Y2Ag3ZnAl4 (P-4m2) by r²SCAN → number of 3p electrons per aluminum atom in filled states 2.6, occupied Al 3p band center relative to the Fermi level -2.77 eV
Co3 O5 Zr1 (Pc) by r²SCAN+U → mass density 5.50 g cm⁻³, decomposition energy (negative if stable) 24 meV per atom
Ga1 Rh2 V1 (Fm-3m) by LDA → V/N 13.2 Å^3/atom
F7 Ir1 La1 (P2_1/c) by r²SCAN → net spin moment 0.00 μ_B/atom
C14H8Hg2I4S6 (P-1), biaxially strained by +2.25% in the (001) plane by HSE06+D3 → distance from Hg to its farthest first-shell neighbor 2.870 Å, strain along the (001) plane normal -2.182 %
NaIrIn5 (P4/mmm) by r²SCAN → spectral reflectance R(λ) at 450 nm 64 %, spectral reflectance R(λ) at 550 nm 66 %, spectral reflectance R(λ) at 633 nm 66 %, spectral reflectance R(λ) at 650 nm 66 %
Ca1 Cu1 La1 Se3 (P2_1/m) by HSE06 → mass density 5.077 g cm⁻³, average nearest-neighbor distance 2.750 Å, cell parameter a 8.584 Å, lattice constant b 4.100 Å, lattice parameter c 9.048 Å, lattice angle β of the conventional cell 100.0 deg
Ra(OH)2·H2O (P21/m) by r²SCAN → CBM effective mass 0.43 m_e
Mo2 Ni9 Zn1 (P4/mmm) by r²SCAN → product of resistivity and electron mean free path along the least favourable axis 25.6 ×10⁻¹⁶ Ω m², current spin polarisation P 24 %
wolframite-type MgWO4 (P2/c) by HSE06+D3 → total (electronic + ionic) dielectric constant 12.8; vs experiment: static permittivity 18 (298 K, eps22 component, 5-500 kHz)
Fe1 Ir1 Ru1 Ta1 (Pmmm) by r²SCAN → V/N 14.4 Å^3/atom
USrO4 (R-3m) by revTPSS (remark: doubtful) → CBM effective mass 3.63 m_e
ScIn3Bi2O4 (Amm2) by r²SCAN+rVV10 → D(E) averaged from about 0.4 eV below to about 0.4 eV above EF 0.222 states/eV per atom
CaBr2·6H2O (P321), Se on Br's site by r²SCAN+rVV10 with HSE06 band edges → transition level ε(0/+1) measured from the VBM 1.49 eV, transition level ε(0/+1) measured down from the CBM 3.88 eV, transition level ε(−1/0) measured from the VBM 2.24 eV, transition level ε(−1/0) measured down from the CBM 3.13 eV
SrCaCrTiO6 (C2/c) by r²SCAN+U → mass density 4.79 g cm⁻³, decomposition energy (negative if stable) 44 meV per atom
Ba2 Fe1 O6 Sc1 (Fm-3m) by r²SCAN+U and HSE06 → high-frequency relative permittivity 6.32, vibrational part of the static dielectric constant 37.5, real part of the refractive index 2.51, optical anisotropy Δn 0.000, sub-gap reflectivity R 0.186, high-frequency polarizability α∞ 19.6 Å³ per formula unit
F6 Mg1 Mn4 O4 (P1) by r²SCAN+U → E above hull 75 meV per atom, mass density 4.07 g cm⁻³
As1 S2 (P2_1) by r²SCAN+rVV10 and r²SCAN → centre of the most intense infrared absorption band 271 cm⁻¹, intensity of the strongest infrared line 118 km/mol, ΣI_IR 575 km/mol, maximum polar LO phonon wavenumber 493 cm⁻¹
Sr3DyRhO6 (R-3c) by r²SCAN → mean Bader basin volume V_Bader of Sr 16.2 Å3, mean Bader basin volume V_Bader of Dy 14.0 Å3, mean Bader basin volume V_Bader of Rh 11.5 Å3, mean Bader basin volume V_Bader of O 13.7 Å3
Si1 Ta2 (I4/mcm), +1.6% axial strain along [100] at fixed cross-section by PBEsol → D(E) averaged from about 0.2 eV below to about 0.2 eV above EF 0.562 states/eV per atom, total energy per atom referenced to zero strain 4.202 meV per atom, uniaxial stress (tension positive) 5.365 GPa
MgZrSb2O8 (Immm) by r²SCAN → enthalpy of formation -2.36 eV atom⁻¹
SrAuZnSi2 (F222) by vdW-DF → calculated band gap Eg 0.00 eV
In1 Se3 (P1) by r²SCAN+rVV10 → C11 49.4 GPa, C12 11.4 GPa, C13 4.2 GPa, C22 37.8 GPa, C23 3.2 GPa, C33 59.0 GPa
MgZnSe2 (Pmn21) by r²SCAN+rVV10 → Pugh's ductility index (B/G) 2.71, speed of sound (longitudinal) 4.52 km s⁻¹, transverse sound velocity 2.25 km s⁻¹, average acoustic velocity 2.52 km s⁻¹, Debye temperature (ΘD) 260 K, minimal lattice thermal conductivity (k_min) 0.60 W/(m·K)
C6H2Br2N2O (P2_12_12_1) by BLYP+D3(BJ) → calculated minimum direct band gap 1.941 eV
Zr2WTi2C5 (R-3m), at 16 GPa by r²SCAN → relative volume change -5.217 %
C2 F1 K1 O6 Pb2 (P6_3/mmc), 2D sheet, 2 ML by r²SCAN+D3(BJ) → cleaving energy 0.61 J m-2
Au1 Be4 Cu1 (F-43m) by r²SCAN → shortest Be–Be bond length 2.18 Å, first-neighbor distance r(Au–Be) 2.56 Å, first-neighbor distance r(Cu–Be) 2.56 Å
B1 Co1 Mo1 (Pnma) by r²SCAN → pressure derivative of the highest mode frequency 3.1 cm-1/GPa, mode Grüneisen parameter γ(ω_max) 1.70, lowest mode Grüneisen constant from 50 cm-1 upwards 1.49, bulk modulus B 328 GPa
NbTaGe (I4/mmm) by PBEsol → enthalpy of formation -0.36 eV atom⁻¹
Mg2 N4 Sr1 U1(101) surface (I-42m) by r²SCAN → surface ionisation energy 2.65 eV
ordered Mg0.5Cd0.5GeAs2 (I-4), germanium vacancy (VGe), Wyckoff position 2d (0, 0.5, 0.75), growth conditions most favorable for the defect by r²SCAN+rVV10 with HSE06 band edges (remark: further charges may be stable) → formation energy in the +2 charge state with the Fermi level at the valence band maximum 1.74 eV, formation energy in the +1 charge state with the Fermi level at the valence band maximum 2.02 eV, formation energy in the 0 charge state with the Fermi level at the valence band maximum 1.82 eV, formation energy in the -1 charge state with the Fermi level at the valence band maximum 2.99 eV, formation energy in the -2 charge state with the Fermi level at the valence band maximum 3.95 eV, formation energy in the -3 charge state with the Fermi level at the valence band maximum 5.29 eV